DFT results

When GaCuIr4Ti2 (space group No. 123) is calculated with DFT (r2SCAN), the net magnetic moment μ is 0.00 μB per atom.
When Rh6PtAl (space group C2/m) is calculated with DFT (r2SCAN), the density of states at the Fermi energy including spin-orbit interaction is 1.11 per eV per atom and the cohesion energy calculated with SO coupling is 5.31 eV per atom.
When Te (space group No. 148) is calculated with r2SCAN+rVV10, the compression modulus is 21 GPa. Experimentally, Te (P3121) has a bulk modulus of 23 GPa (measurement temperature between 1 and 300 K).
We ran DFT (r2SCAN) on GaCa3O (space group No. 221) ((001)-plane biaxial strain: +1.6%) and found that its N(E) within ~0.2 eV of EF is 0.636 states/eV per atom.
We ran dielectric-dependent PBE0 on a-Zr0.7Nb0.3O2.15 on 4H-SiC (remark: a learned potential made the glass) and found that its theoretical band gap of the dielectric is 5.053 eV.
When AlVNbTi (space group No. 216) is calculated with DFT (r2SCAN) (remark: may be wrong, to judge by measurements), the average V spin magnetic moment within the atomic sphere is 2.10 Bohr magnetons.
We ran rVV10 on GaBi2SbTe6 (space group No. 1) and found that its enthalpy of formation is -0.17 eV per atom.
We ran DFT (r2SCAN) on Sn2Al3AuY3 (space group No. 189) and found that its ε″ (interband, 0.5 eV) is 37, its ε″ (interband, 0.75 eV) is 15, its ε″ (interband, 1 eV) is 20, its ε″ (interband, 1.25 eV) is 33, its ε″ (interband, 1.5 eV) is 31 and its ε″ (interband, 2 eV) is 22.
When TiP2O6F2 (space group No. 164) is calculated with r2SCAN+rVV10, the basal-plane hole effective mass is 1.4 mₑ.
We ran DFT (r2SCAN) on Au2Ag5Pd2 (space group No. 2) and found that its EFG tensor eigenvalue Vzz for Pd is 0.58 ×10²¹ V/m², its Pd quadrupolar asymmetry parameter ηQ is 0.80, its magnitude of CQ(Pd) is 9.27 MHz and its highest NQR transition frequency for Pd is 2.53 MHz.
We ran r2SCAN+U on CoLaBaO4 (space group No. 8) and found that its magnitude of CQ(La) is 52.7 MHz, its highest NQR transition frequency for La is 11.3 MHz, its EFG tensor eigenvalue Vzz for Co is 11.0 ×10²¹ V/m², its Co quadrupolar asymmetry parameter ηQ is 0.40, its magnitude of CQ(Co) is 111 MHz and its highest NQR transition frequency for Co is 23.5 MHz.
We ran DFT (r2SCAN) on Ir6MoNb (space group No. 187) and found that its modulus of rigidity (G) is 203 GPa, its E-modulus is 510 GPa, its Poisson's ratio is 0.26, its density is 19.1 g cm⁻³, its bulk modulus of elasticity is 351 GPa and its elastic anisotropy index Aᵁ is 0.06.